LiGa(SeO3)2 in I-42d, tetragonal | DFT (r2SCAN) | Frohlich constant for electrons 5.00 | electron polaron binding energy 343 meV | Frohlich coupling strength for holes 12.5 | average LO phonon energy 64 meV
Na2LaNpO6 in P2_1/c, monoclinic | DFT (r2SCAN) | hole effective mass m_h* at 4° from the (100) normal 3.2 m_0 | m* of holes at 4° from the c-axis 4.7 m_0 | hole effective mass along the b axis 6.0 m_0
CdAs2O6 in P-31m, at 600 K | DFT (r2SCAN) | median speed of heat-carrying phonons along the highest-κ direction 2.5 km s⁻¹ | median phonon lifetime (heat-carrying modes, κ_max direction) 3.1 ps
BaGa2As2 in P21/c, As vacancy, site 4e at 0.29 0.11 0.97 | r2SCAN+rVV10 with HSE06 band edges | charge-state transition level (3-/1-) referenced to the VBM 1.43 eV | charge-state transition level (3-/1-) under the CBM 0.30 eV
BaPt2Cu in R-3m, rhombohedral | DFT (r2SCAN) | real part of the dielectric constant at a wavelength of 633 nm -0.51 | imaginary part of the relative permittivity at 633 nm 8.7
PbCd3Se3S in Cm | DFT (PBEsol) | polycrystalline transverse sound velocity 1.298 km s⁻¹ | Debye temperature from elastic constants 143.9 K | hole eff. mass (directional harmonic avg.) 0.693 m_0
Cs2NaSbCl6 double perovskite in Fm-3m, cubic | rev-vdW-DF2 | magnetic moment 0.0 Bohr magnetons per atom
NbTcP2 in P-6m2 | DFT (r2SCAN) | formation energy -0.8 eV per atom